Simulation summary

## CaSn4Te5 (Immm)
r2SCAN+rVV10 results
average frequency weighted by the Ca partial VDOS: 156 cm^-1
average frequency weighted by the Sn partial VDOS: 71 cm^-1
average frequency weighted by the Te partial VDOS: 85 cm^-1

## Sr2CuFeO3S (P4/nmm)
DFT-r2SCAN results
average frequency weighted by the Sr partial VDOS: 138 cm^-1
average frequency weighted by the Cu partial VDOS: 93 cm^-1
average frequency weighted by the Fe partial VDOS: 263 cm^-1
average frequency weighted by the O partial VDOS: 370 cm^-1
average frequency weighted by the S partial VDOS: 226 cm^-1

## famatinite Cu<sub>3</sub>S<sub>4</sub>Sb (No. 121)
DFT-r2SCAN results
average frequency weighted by the Cu partial VDOS: 116 cm^-1
average frequency weighted by the Sb partial VDOS: 137 cm^-1
average frequency weighted by the S partial VDOS: 248 cm^-1

## monoclinic Bi<sub>2</sub>NiO<sub>6</sub>Zr (No. 14)
r2SCAN+U results
average frequency weighted by the Bi partial VDOS: 95 cm^-1
average frequency weighted by the Ni partial VDOS: 202 cm^-1
average frequency weighted by the Zr partial VDOS: 217 cm^-1
average frequency weighted by the O partial VDOS: 361 cm^-1

## monoclinic NbS<sub>4</sub> (No. 15)
r2SCAN+rVV10 results
average frequency weighted by the Nb partial VDOS: 231 cm^-1
average frequency weighted by the S partial VDOS: 271 cm^-1

## tetragonal FeGe<sub>5</sub>Mn<sub>2</sub> (No. 118)
DFT-r2SCAN results
average frequency weighted by the Mn partial VDOS: 221 cm^-1
average frequency weighted by the Fe partial VDOS: 207 cm^-1
average frequency weighted by the Ge partial VDOS: 159 cm^-1

## chalcopyrite BeSnAs2 (I-42d)
DFT-r2SCAN results
average frequency weighted by the Be partial VDOS: 460 cm^-1
average frequency weighted by the Sn partial VDOS: 141 cm^-1
average frequency weighted by the As partial VDOS: 174 cm^-1

## ordered inverse spinel manganese orthotitanate
r2SCAN+U results
average frequency weighted by the Mn partial VDOS: 192 cm^-1
average frequency weighted by the Ti partial VDOS: 296 cm^-1
average frequency weighted by the O partial VDOS: 416 cm^-1

## tetragonal Cd<sub>2</sub>CuInS<sub>4</sub> (No. 121)
DFT-r2SCAN results
average frequency weighted by the Cu partial VDOS: 105 cm^-1
average frequency weighted by the Cd partial VDOS: 99 cm^-1
average frequency weighted by the In partial VDOS: 123 cm^-1
average frequency weighted by the S partial VDOS: 255 cm^-1

## cubic Cu<sub>3</sub>MgScSe<sub>4</sub> (No. 215)
DFT-r2SCAN results
average frequency weighted by the Cu partial VDOS: 103 cm^-1
average frequency weighted by the Mg partial VDOS: 243 cm^-1
average frequency weighted by the Sc partial VDOS: 268 cm^-1
average frequency weighted by the Se partial VDOS: 146 cm^-1

## Ba3Hf2TiO9 (P-3m1)
DFT-r2SCAN results
average frequency weighted by the Ba partial VDOS: 109 cm^-1
average frequency weighted by the Hf partial VDOS: 164 cm^-1
average frequency weighted by the Ti partial VDOS: 292 cm^-1
average frequency weighted by the O partial VDOS: 380 cm^-1

## beta1-PdZn
DFT-r2SCAN results
average frequency weighted by the Pd partial VDOS: 132 cm^-1
average frequency weighted by the Zn partial VDOS: 159 cm^-1

## monoclinic LiNa<sub>3</sub>O<sub>6</sub>TeZn (No. 5)
DFT-r2SCAN results
average frequency weighted by the Na partial VDOS: 225 cm^-1
average frequency weighted by the Li partial VDOS: 328 cm^-1
average frequency weighted by the Zn partial VDOS: 174 cm^-1
average frequency weighted by the Te partial VDOS: 255 cm^-1
average frequency weighted by the O partial VDOS: 434 cm^-1

## monoclinic Ba<sub>2</sub>CoInO<sub>5</sub> (No. 4)
r2SCAN+U results
average frequency weighted by the Ba partial VDOS: 106 cm^-1
average frequency weighted by the Co partial VDOS: 234 cm^-1
average frequency weighted by the In partial VDOS: 159 cm^-1
average frequency weighted by the O partial VDOS: 356 cm^-1

## monoclinic FeO<sub>7</sub>P<sub>2</sub> (No. 11)
r2SCAN+U results
mean phonon frequency: 468 cm^-1
first-moment Debye temperature: 898 K
largest frequency gap in the phonon band structure: 199 cm^-1
vibrational zero-point energy: 87.0 meV/atom
c<sub>v</sub> at 298 K: 0.731 J/g·K

## triclinic Ca<sub>5</sub>FeO<sub>18</sub>Si<sub>6</sub> (No. 2)
r2SCAN+U results
average frequency weighted by the Ca partial VDOS: 225 cm^-1
average frequency weighted by the Fe partial VDOS: 190 cm^-1
average frequency weighted by the Si partial VDOS: 593 cm^-1
average frequency weighted by the O partial VDOS: 491 cm^-1

## monoclinic Ba<sub>6</sub>S<sub>2</sub>Se<sub>3</sub>Te (No. 12)
r2SCAN+rVV10 results
average frequency weighted by the Ba partial VDOS: 86 cm^-1
average frequency weighted by the Te partial VDOS: 95 cm^-1
average frequency weighted by the Se partial VDOS: 109 cm^-1
average frequency weighted by the S partial VDOS: 161 cm^-1

## cubic Rh<sub>2</sub>Te<sub>4</sub>Zn (No. 227)
r2SCAN+rVV10 results
mean phonon frequency: 146 cm^-1
first-moment Debye temperature: 280 K
largest frequency gap in the phonon band structure: 9 cm^-1
vibrational zero-point energy: 27.2 meV/atom
c<sub>v</sub> at 298 K: 0.213 J/g·K

## Sr(VO)2(PO4)2 (Fdd2)
r2SCAN+U results
average frequency weighted by the Sr partial VDOS: 136 cm^-1
average frequency weighted by the V partial VDOS: 319 cm^-1
average frequency weighted by the P partial VDOS: 642 cm^-1
average frequency weighted by the O partial VDOS: 506 cm^-1

## orthorhombic F<sub>2</sub>NP (No. 36)
r2SCAN+rVV10 results
average frequency weighted by the P partial VDOS: 629 cm^-1
average frequency weighted by the N partial VDOS: 679 cm^-1
average frequency weighted by the F partial VDOS: 363 cm^-1

## tetragonal S<sub>4</sub>SiZn<sub>2</sub> (No. 121)
DFT-r2SCAN results
average frequency weighted by the Zn partial VDOS: 146 cm^-1
average frequency weighted by the Si partial VDOS: 398 cm^-1
average frequency weighted by the S partial VDOS: 272 cm^-1

## orthorhombic AgCrSe<sub>4</sub>Sn (No. 74)
DFT-r2SCAN results
mean phonon frequency: 147 cm^-1
first-moment Debye temperature: 282 K
largest frequency gap in the phonon band structure: 0 cm^-1
vibrational zero-point energy: 27.4 meV/atom
c<sub>v</sub> at 298 K: 0.280 J/g·K

## rhombohedral LaSSbZn (No. 166)
r2SCAN+rVV10 results
average frequency weighted by the La partial VDOS: 107 cm^-1
average frequency weighted by the Zn partial VDOS: 110 cm^-1
average frequency weighted by the Sb partial VDOS: 107 cm^-1
average frequency weighted by the S partial VDOS: 234 cm^-1

## BaSnS3 (Pnma)
r2SCAN+rVV10 results
average frequency weighted by the Ba partial VDOS: 91 cm^-1
average frequency weighted by the Sn partial VDOS: 132 cm^-1
average frequency weighted by the S partial VDOS: 225 cm^-1

## K3NpO4(O2) (P21/c)
DFT-r2SCAN results
average frequency weighted by the K partial VDOS: 130 cm^-1
average frequency weighted by the Np partial VDOS: 160 cm^-1
average frequency weighted by the O partial VDOS: 368 cm^-1

## cubic NiPt(CN)<sub>6</sub> (nickel hexacyanoplatinate) (No. 225)
DFT-r2SCAN results
average frequency weighted by the Ni partial VDOS: 215 cm^-1
average frequency weighted by the Pt partial VDOS: 176 cm^-1
average frequency weighted by the C partial VDOS: 750 cm^-1
average frequency weighted by the N partial VDOS: 588 cm^-1

## BaCr4S7 (P21/c)
DFT-r2SCAN results
average frequency weighted by the Ba partial VDOS: 64 cm^-1
average frequency weighted by the Cr partial VDOS: 225 cm^-1
average frequency weighted by the S partial VDOS: 255 cm^-1

## triclinic P<sub>4</sub>PdSi<sub>4</sub> (No. 1)
DFT-r2SCAN results
average frequency weighted by the Pd partial VDOS: 141 cm^-1
average frequency weighted by the Si partial VDOS: 324 cm^-1
average frequency weighted by the P partial VDOS: 313 cm^-1

## monoclinic potassium chromium trifluoride
r2SCAN+U results
average frequency weighted by the K partial VDOS: 115 cm^-1
average frequency weighted by the Cr partial VDOS: 249 cm^-1
average frequency weighted by the F partial VDOS: 240 cm^-1

## Mg6NiMnO8 (P4/mmm)
r2SCAN+U results
average frequency weighted by the Mg partial VDOS: 337 cm^-1
average frequency weighted by the Ni partial VDOS: 220 cm^-1
average frequency weighted by the Mn partial VDOS: 227 cm^-1
average frequency weighted by the O partial VDOS: 429 cm^-1

## LaGa2Al2 (I4/mmm)
DFT-r2SCAN results
average frequency weighted by the La partial VDOS: 97 cm^-1
average frequency weighted by the Ga partial VDOS: 148 cm^-1
average frequency weighted by the Al partial VDOS: 226 cm^-1

## rhombohedral Y<sub>2</sub>O<sub>3</sub> (yttria) (No. 167)
DFT-r2SCAN results
average frequency weighted by the Y partial VDOS: 194 cm^-1
average frequency weighted by the O partial VDOS: 389 cm^-1